First-principles data

When K3PdNiO4 (space group Cmcm) is calculated with PBE+U, the net magnetic moment is 0.00 μB per formula unit. We ran r2SCAN on intermetallic CeAuSn (space group #216) and found that its net magnetic moment per f.u. is 0.00 μ_B. We ran PBEsol on CoAg (space group Cmmm) (remark: another spin order may be lower) and found that its net magnetic moment is 1.66 μB per formula unit. We ran PBEsol on intermetallic Fe<sub>8</sub>Ag (space group #139) (remark: another spin order may be lower) and found that its total magnetic moment is 19.41 μB per formula unit.